Si:H glass (10 at.% H, density 2.313 g/cm³) was studied in r2SCAN+rVV10 (remark: a learned potential made the glass), where its E equals 105.154 GPa, its average coordination number equals 4.005, its mean bond distance equals 2.340 Å, its energy of formation equals 0.254 eV per atom and its mean normal stress (positive in compression) equals 2.384 GPa. Si0.684N0.316:H glass (21 at.% H, density 2.555 g/cm³) was studied in r2SCAN+rVV10 (remark: a learned potential made the glass), where its E equals 143 GPa, its average coordination number equals 3.69, its mean bond distance equals 2.011 Å, its energy of formation equals -0.303 eV per atom and its mean normal stress (positive in compression) equals 4.6 GPa.